Simulation summary

Compound & Symmetry & Theory & Result \\
\hline
Rh2Au3Zn4 & P-3m1 & r2SCAN & C11 258 GPa; C12 135 GPa; C13 113 GPa; C33 216 GPa; C44 49.9 GPa; C14 28.1 GPa \\
C32H36N2 & P-1 & r2SCAN+rVV10 & C24 0.4 GPa; C25 1.0 GPa; C26 1.3 GPa; C34 -0.9 GPa; C35 7.9 GPa; C36 0.9 GPa \\